## Ba2Au4ZnGaIn2 [C222]
HSE06 results
volume of the conventional unit cell (20 atoms): 501.2 Å³
volume per atom: 25.06 Å³

## monoclinic SnZnNa2O4 [#12]
PBEsol results
volume of the conventional unit cell: 183.7 Å³
number of formula units Z: 2

## tetragonal Al3Ir4Ti [#123]
PET-OMat-S (machine-learned potential) results
volume of the conventional unit cell: 113.3 Å³
number of formula units Z: 1

## trigonal InNbTaSi [#164]
MACE-MPA-0 (machine-learned potential) results
volume of the conventional unit cell: 153.1 Å³
number of atoms in the cell: 8

## D022 Al3Nb
r2SCAN results
volume of the conventional unit cell (Z = 2): 125.8 Å³

## rhombohedral Al4Pt2Co [#166]
r2SCAN results
volume of the conventional unit cell (hexagonal axes, Z = 3): 305.8 Å³

## monoclinic Ga2Se2S3 [#12]
MACE-MPA-0+D3(BJ) (machine-learned potential) results
volume of the conventional unit cell: 317.4 Å³
number of atoms in the cell: 14

## cubic Zr4BN3 [#221]
AM05 results
volume of the conventional unit cell (8 atoms): 98.33 Å³

## trigonal Al2BAs3 [#156]
PET-OMAD-S (machine-learned potential) results
volume of the conventional unit cell: 118.8 Å³
number of atoms in the cell: 6

## monoclinic Hg3Li8S6 [#5]
r²SCAN+rVV10 results
volume of the conventional unit cell (Z = 2): 622.9 Å³
volume per atom: 18.32 Å³

## orthorhombic Gd2B3C2 [#65]
SevenNet-0 (machine-learned potential) results
volume of the conventional unit cell (14 atoms): 174.7 Å³

## tetragonal ZrHfSiGeO8 [#119]
PET-MAD-S 1.6 (machine-learned potential) results
volume of the conventional unit cell: 271.0 Å³
number of formula units Z: 2

## orthorhombic Ru4TiSi3 [#47]
LAK results
volume of the conventional unit cell (8 atoms): 105.4 Å³

## monoclinic BiAuTe [#15]
PBEsol0 results
volume of the conventional unit cell: 671.1 Å³
number of atoms in the cell: 24

## diamond cubic Si [#227]
r2SCAN results
volume of the conventional unit cell (8 atoms): 161.4 Å³

## tetragonal TiCdCu2S4 [#121]
N12 results
volume of the conventional unit cell (16 atoms): 314.3 Å³